According to HSE, chalcopyrite zinc silicon arsenide has a volume of the conventional unit cell of 345.4 Å³ and a number of atoms in the cell of 16. According to PET-OMat-S (machine-learned potential), EuSrO₂ (space group P2/m) has a unit-cell volume of 204.3 Å³ and a number of formula units Z of 3.